DFT results

At the r²SCAN level, Al₅P₃As₂ (C2) shows a lowest zone-center optical phonon frequency (negative if imaginary) of 135.9 cm-1, a relative permittivity εr (electronic contribution, averaged over directions) of 7.686 and a zero-frequency electronic refractive index (directional average) of 2.772. According to GGA-PBEsol, TiNiGe (P6̄m2) has a lowest zone-center optical phonon frequency (negative if imaginary) of 117.0 cm-1. At the vdW-DF2 level, In₂BiSbSe₄ (P2/m) (+1.6% isotropic strain within the (001) plane) shows a lowest zone-center optical phonon frequency (negative if imaginary) of -58.17 cm-1. According to HSE06, NbMo₃ (Fm3̄m) has a lowest zone-center optical phonon frequency (negative if imaginary) of 224.9 cm-1. At the GGA-PBEsol level, beta-Ga₂Se₃ (Cc) (+1.5% isotropic strain within the (010) plane) shows a lowest zone-center optical phonon frequency (negative if imaginary) of 51.52 cm-1. At the PET-OMAD-S+D3(BJ) (machine-learned potential) level, Cu₂GaBS₄ (I4̄) (ε_[100] = +3%, uniaxial) shows a lowest zone-center optical phonon frequency (negative if imaginary) of 81.04 cm-1. At the r2SCAN+D3(BJ) level, CdI2-type VI2 (P-3m1) (+3% uniaxial strain along [1-100], other dimensions held) shows a lowest zone-center optical phonon frequency (negative if imaginary) of 87.01 cm-1. According to HISS, stannite Cu₂ZnGeS₄ (+2.4% strain along [001], no Poisson relaxation) has a lowest zone-center optical phonon frequency (negative if imaginary) of 86.55 cm-1. According to HSE06, Ba₂SrMn₂O₈ (R3̄m) (+0.75% isotropic strain within the (0001) plane) has a lowest zone-center optical phonon frequency (negative if imaginary) of -49.71 cm-1. At the r²SCAN level, Sr₄Sb₂O (I4mm) (+1.2% isotropic strain within the (001) plane) shows a lowest zone-center optical phonon frequency (negative if imaginary) of 28.25 cm-1, a relative permittivity εr (electronic contribution, averaged over directions) of 7.150 and a zero-frequency electronic refractive index (directional average) of 2.674. At the r²SCAN level, MoP₂ (C2/m) (-1.5% isotropic strain within the (001) plane) shows a lowest zone-center optical phonon frequency (negative if imaginary) of 190.6 cm-1. At the GGA-PBEsol level, Ta2WMoC2 (Pm) shows a lowest zone-center optical phonon frequency (negative if imaginary) of 136.8 cm-1, a λep of 0.344 and an average distance an electron travels between collisions at 300 K of 8.743 nm.